Calculated properties

At the r²SCAN level, Ga2Sn2O7 in I4/m shows a net magnetic moment of 0.00 μB/formula unit.